Computed values

MACE-MPA-0 (machine-learned potential) gives AuMg2Eu (Cmcm) a minimum optical phonon frequency ω_min at the Γ point (imaginary modes negative) of 46.12 cm⁻¹.

DFT-r2SCAN predicts that SnRh3Mg3 (R-3m) has an imaginary part of the dielectric constant due to interband transitions at 0.5 eV of 20, an imaginary part of the dielectric constant due to interband transitions at 0.75 eV of 17, an imaginary part of the dielectric constant due to interband transitions at 1 eV of 30, an imaginary part of the dielectric constant due to interband transitions at 1.25 eV of 39, an imaginary part of the dielectric constant due to interband transitions at 1.5 eV of 28 and an imaginary part of the dielectric constant due to interband transitions at 2 eV of 25.

DFT-HSE06 predicts that GaAg2BS4 (I-4) has a calculated VBM–CBM gap of 2.82 eV.

strained cells' stresses (r²SCAN) gives Sr3As4 (Fdd2) (temperature: 600, bands: hse06, carriers: electrons, doping: 19) a longitudinal modulus M passed to AMSET of 74 GPa.

DFT-r2SCAN gives Ba2YScO5 (Cmc21) (remark: signs depend on the cell's orientation) a lattice-mediated part of the Pockels coefficient r13 of 1.22 pm/V, a lattice-mediated part of the Pockels coefficient r42 of 1.10 pm/V, a lattice-mediated part of the Pockels coefficient r23 of 1.09 pm/V, a lattice-mediated part of the Pockels coefficient r51 of 0.26 pm/V and a lattice-mediated part of the Pockels coefficient r33 of 0.52 pm/V.

DFT-r2SCAN predicts that AgMg6La (R-3m) has a wavelength of the dip in reflectivity of 420 nm and a reflectance at the dip minimum of 63 %.

HSE06+D3(BJ) gives AsFCl2 (Cm) (6 GPa) a minimum optical phonon frequency ω_min at the Γ point (imaginary modes negative) of 98.68 cm⁻¹.

PBEsol+DMFT gives BiIn2Ni3 (P6/mmm) (P6/mmm configuration, 67% heteroatomic pairs) a largest long-lived d-shell local moment in the paramagnetic state of 0.063 μ_B, a largest instantaneous d-electron local moment of 0.965 μ_B and a QP mass enhancement of 1.285.

DFT-r2SCAN gives Sr2HfNiO6 (P4/mmm) (-2.25% biaxial strain in the (110) plane, other dimensions held) a calculated VBM–CBM gap of 0.00 eV.

DFT-r2SCAN gives Gd3Ta12SbO36 (Cm) (remark: the magnetic order is undecided) a total magnetic moment per atom of 0.13 μB/atom.

r²SCAN+rVV10 predicts that In2CaP2 (R-3m) has an electron eff. mass (ab plane) of 0.36 m_0 and an electron effective mass along [001] of 0.20 m_0.

r²SCAN+U gives Ti7Cl16 (P2_1/c) a d ln μ/d ln V of the magnetic moment μ of 0.10 and an inverse volume compressibility of 14.6 GPa.

r²SCAN+rVV10 gives C13H8N2O5 (P-1) an energy offset between the first and second valence bands of 0.01 eV.

DFT-PBEsol gives MgZr3Pt2PdAl2 (Amm2) a DOS near EF (about ±0.2 eV) of 0.510 states/eV per atom, a Hill-averaged shear modulus GH of 58.29 GPa, a VRH Young's modulus of 154.4 GPa, an isotropic Poisson ratio (VRH) of 0.324, a polycrystalline longitudinal sound velocity of 5.038 km/s and a transverse sound velocity vt of the polycrystalline aggregate of 2.570 km/s.

dielectric-dependent PBE0 gives the InGaAs2–a-Zr0.6Mg0.4O1.37N0.15 interface (remark: a learned potential made the glass; this method failed its lab check) a calculated dielectric film band gap (Eg) of 5.134 eV.

In experiments on NaOH (Cmcm), the formation enthalpy is -425.61 kJ/mol, or -1.4704 eV/atom (298.15 K). r²SCAN+rVV10 gives NaOH (P2_1/m) a heat of formation of -1.46 eV atom⁻¹.

Experiment gives TaAl3 (I4/mmm) a formation enthalpy of -95.3 kJ/mol, or -0.247 eV/atom (298 K, Knudsen effusion mass spectrometry). vdW-DF-cx predicts that D022 TaAl3 (I4/mmm) has a heat of formation of -0.31 eV atom⁻¹.

r²SCAN+U predicts that Fe7Zn2O12 (C2/m) has a modulus of rigidity (G) of 70 GPa and a tensile modulus of 187 GPa.

r²SCAN + SOC gives GaRhNi2 (P4/mmm) a total spin magnetisation (μ₀M_spin) of 0.33 T.

r²SCAN+rVV10 gives Sn2SiS4 (P2_1/c) a bulk modulus B of 22 GPa.

r²SCAN+SOC gives InPd2Sr (R-3m) a DOS near EF (about ±0.2 eV) of 0.475 states/eV per atom.

DFT-r2SCAN gives Sr3Al5P (Pmmn) a calculated VBM–CBM gap of 0.00 eV.

DFT-r2SCAN gives TiP-type ZrAs (P6_3/mmc) a F_vib(50 K) of 32 meV/atom, a F_vib(100 K) of 29 meV/atom, a F_vib(200 K) of 12 meV/atom, a F_vib(298 K) of -15 meV/atom, a F_vib(600 K) of -143 meV/atom and a F_vib(1000 K) of -373 meV/atom.

DFT-r2SCAN predicts that ScInCs2S4 (P-3m1) has a minimum optical phonon frequency ω_min at the Γ point (imaginary modes negative) of 44.42 cm⁻¹, a relative permittivity εr (electronic contribution, averaged over directions) of 5.288, a zero-frequency electronic refractive index (directional average) of 2.300 and an optical anisotropy Δn (ne − no) of -0.174.